Calculated properties

Calculations on amorphous Ni36Ir28Al20P16 with r2SCAN meta-GGA (remark: a learned potential made the glass; this method failed its lab check) yield a total thermal conductivity (600 K) of 8.48 W/(m K).

Calculations on amorphous WYAl alloy (atomic ratio W:Y:Al = 68:20:12) with r2SCAN meta-GGA (remark: a learned potential made the glass; the alloy has partly unmixed; this method failed its lab check) yield a total thermal conductivity (100 K) of 1.74 W/(m K), a total thermal conductivity (150 K) of 2.47 W/(m K), a total thermal conductivity (200 K) of 3.17 W/(m K), a total thermal conductivity (250 K) of 3.87 W/(m K), a total thermal conductivity (400 K) of 5.98 W/(m K) and a total thermal conductivity (500 K) of 7.40 W/(m K).

With r2SCAN meta-GGA, we obtain for amorphous Ni63W20B17 (remark: a learned potential made the glass; this method failed its lab check) a total thermal conductivity (100 K) of 2.23 W/(m K), a total thermal conductivity (150 K) of 3.20 W/(m K), a total thermal conductivity (200 K) of 4.13 W/(m K), a total thermal conductivity (250 K) of 5.03 W/(m K), a total thermal conductivity (400 K) of 7.70 W/(m K) and a total thermal conductivity (500 K) of 9.47 W/(m K).

Calculations on amorphous Ta80Si20 with r2SCAN meta-GGA (remark: a learned potential made the glass; this method failed its lab check) yield a total thermal conductivity (600 K) of 8.92 W/(m K).